Calculated properties

1. vacancy-ordered double perovskite cesium hafnium chloride: r²SCAN+rVV10 averaged effective mass of the heavier carrier type (electron or hole) 2.45 m0, mean effective mass ratio max(me*, mh*)/min(me*, mh*) 1.08